Simulation summary

At the r2SCAN+rVV10 level, Cu2HgSiO4 (space group I-42m, no. 121) shows a total moment μ_tot of 0.41 μB per formula unit.

At the r²SCAN level, KPdF3 (space group Pm-3m) shows a total moment μ_tot of 0.00 μB per formula unit.

According to r²SCAN, CsGeVS5 (space group P-1, no. 2) has a total moment μ_tot of 0.00 μB per formula unit.

According to optB86b-vdW, the thallium gold selenide TlAuSe2 (space group P4/mbm, no. 127) has a total moment μ_tot of 0.00 μB per formula unit.

According to r2SCANh, half-Heusler ScRhTe has a total moment μ_tot of 0.00 μB per formula unit.

At the r²SCAN level, BaIrSbO6 (space group P312, no. 149) shows a total moment μ_tot of 0.00 μB per formula unit.

At the r²SCAN level, Ba2Ti2SiO8 (space group Pc) shows a total moment μ_tot of 0.00 μB per formula unit.

At the r²SCAN level, zircon-type PrCrO4 (remark: other calculations of this phase find no net moment) shows a total moment μ_tot of 3.0 μB per formula unit.

According to PBE, K3BP2 (space group P42/mnm, no. 136) has a total moment μ_tot of 0.00 μB per formula unit.

At the r²SCAN level, V4SiSe8 (space group F-43m) shows a total moment μ_tot of 0.00 μB per formula unit.

According to PBEsol, the nickel silver nitride Ni3AgN (space group Pm-3m, no. 221) has a total moment μ_tot of 0.00 μB per formula unit.

According to r²SCAN, A15 V3Rh has a total moment μ_tot of 0.00 μB per formula unit.

At the r2SCAN0 level, spinel ZnCr2O4 (remark: in its own antiferromagnetic order) shows a total moment μ_tot of 0.00 μB per formula unit.

According to r²SCAN, the cesium scandium indium fluoride CsScInF7 (space group Pmma, no. 51) has a total moment μ_tot of 0.00 μB per formula unit.

At the HSE06 level, the Pd-Mn compound PdMn7 (space group Fm-3m, no. 225) (remark: another spin order may be lower) shows a total moment μ_tot of 30.21 μB per formula unit.

At the r²SCAN level, the Ca-Y-Pd compound CaY3Pd4 (space group Im-3m, no. 229) shows a total moment μ_tot of 0.00 μB per formula unit.

At the r2SCAN+rVV10 level, K2PtF6 (space group Fm-3m) shows a total moment μ_tot of 0.00 μB per formula unit.

At the r²SCAN level, the Ca-Pt-Pb compound Ca4PtPb3 (space group P4/mmm, no. 123) shows a total moment μ_tot of 0.00 μB per formula unit.

According to r2SCANh, Cd2Zn2Te3Se (space group C2, no. 5) has a total moment μ_tot of 0.00 μB per formula unit.

At the r²SCAN level, the bismuth nickel sulfide BiNi7S16 (space group R-3, no. 148) shows a total moment μ_tot of 1.95 μB per formula unit.

According to r2SCAN+D4, (PCl4)(ClO4) (space group I-4, no. 82) has a total moment μ_tot of 0.00 μB per formula unit.

According to PBEsol, the yttrium molybdenum oxide Y2MoO2 (space group I4/mmm, no. 139) (remark: not the ground state) has a total moment μ_tot of 3.78 μB per formula unit.

At the LDA level, the Fe-Co-Pd compound Fe2CoPd (space group P4/mmm, no. 123) (remark: another spin order may be lower) shows a total moment μ_tot of 7.48 μB per formula unit.

At the r²SCAN level, Y2Th5O13 (space group P1) shows a total moment μ_tot of 0.00 μB per formula unit.

According to r2SCAN+rVV10, the lanthanum nickel phosphide La2NiP (space group Cmcm, no. 63) has a total moment μ_tot of 0.00 μB per formula unit.

At the r²SCAN level, NiV2O3F6 (space group Cc, no. 9) (remark: another spin order may be lower) shows a total moment μ_tot of 2.00 μB per formula unit.

At the HSE06 level, the potassium iridium bromide K2IrBr6 (space group C2/m, no. 12) shows a total moment μ_tot of 1.00 μB per formula unit.

At the r²SCAN level, the lithium iron nickel oxide LiFe2Ni3O8 (space group R3m, no. 160) (remark: another spin order may be lower) shows a total moment μ_tot of 3.00 μB per formula unit.

At the PBE level, cubic TiF3 shows a total moment μ_tot of 1.0 μB per formula unit.

At the r²SCAN level, the lanthanum zinc germanide La4Zn3Ge (space group P4/mmm, no. 123) shows a total moment μ_tot of 0.00 μB per formula unit.

According to HSE06+D3, the cesium lithium copper telluride Cs2Li3CuTe3 (space group C2/m, no. 12) has a total moment μ_tot of 0.00 μB per formula unit.

According to r2SCAN+D4, the radium mercury arsenide Ra5Hg4As2 (space group P-3m1, no. 164) has a total moment μ_tot of 0.00 μB per formula unit.